{"compound": "tetragonal Co₂NiIr", "space_group": "I4̄m2, No. 119", "method": "r²SCAN", "lightness (L*)": 84, "CIELAB red-green coordinate a*": 0.00, "color parameter b*": 0.00, "chroma C*": 0.00}
{"compound": "tetragonal Ca₂MgAl", "space_group": "P4/mmm, No. 123", "method": "r²SCAN", "lightness (L*)": 81, "CIELAB red-green coordinate a*": -6, "color parameter b*": -3, "chroma C*": 7}
{"compound": "RaGdMn2O5", "space_group": "P4/mmm", "method": "r²SCAN+U", "lightness (L*)": 39, "CIELAB red-green coordinate a*": -2, "color parameter b*": -7, "chroma C*": 7}
{"compound": "monoclinic Ca₂Yb(BO₃)₂", "space_group": "C2/m, No. 12", "method": "r²SCAN", "lightness (L*)": 33, "CIELAB red-green coordinate a*": 0.00, "color parameter b*": -7, "chroma C*": 7}
{"compound": "monoclinic Ag₆Au₅", "space_group": "C2/m, No. 12", "method": "r²SCAN", "lightness (L*)": 89, "CIELAB red-green coordinate a*": 0.00, "color parameter b*": 21, "chroma C*": 21}
{"compound": "MgAg3Al2", "space_group": "P63/mmc", "method": "r²SCAN", "lightness (L*)": 87, "CIELAB red-green coordinate a*": 3, "color parameter b*": -3, "chroma C*": 4}
{"compound": "orthorhombic Y₃Cu₂Al₉", "space_group": "Immm, No. 71", "method": "r²SCAN", "lightness (L*)": 81, "CIELAB red-green coordinate a*": 0.00, "color parameter b*": 2, "chroma C*": 2}
{"compound": "monoclinic Ba₂IrZn₂", "space_group": "C2/m, No. 12", "method": "r²SCAN", "lightness (L*)": 75, "CIELAB red-green coordinate a*": -1, "color parameter b*": 0.00, "chroma C*": 1}
{"compound": "orthorhombic Y₂PdZn₃", "space_group": "Pmm2, No. 25", "method": "r²SCAN", "lightness (L*)": 87, "CIELAB red-green coordinate a*": -4, "color parameter b*": 20, "chroma C*": 20}
{"compound": "La6GeSe2S3", "space_group": "C2/m", "method": "r²SCAN+rVV10", "lightness (L*)": 58, "CIELAB red-green coordinate a*": 4, "color parameter b*": 6, "chroma C*": 7}
{"compound": "trigonal Bi₂ScO₆", "space_group": "P321, No. 150", "method": "r²SCAN", "lightness (L*)": 52, "CIELAB red-green coordinate a*": -1, "color parameter b*": 0.00, "chroma C*": 1}
{"compound": "Zr2V3Co", "space_group": "R-3m", "method": "r²SCAN", "lightness (L*)": 82, "CIELAB red-green coordinate a*": 2, "color parameter b*": 4, "chroma C*": 5}
{"compound": "monoclinic CaLa₂YSb₄", "space_group": "P2/m, No. 10", "method": "r²SCAN+rVV10", "lightness (L*)": 61, "CIELAB red-green coordinate a*": 3, "color parameter b*": -2, "chroma C*": 4}
{"compound": "tetragonal Mn₂RhAuN", "space_group": "P4/mmm, No. 123", "method": "r²SCAN", "lightness (L*)": 77, "CIELAB red-green coordinate a*": -3, "color parameter b*": 1, "chroma C*": 3}